compound  symmetry  theory  unit cell volume [Å³]  number of formula units Z
InLuO3  Cmcm  DFT-r2SCAN  242.5  4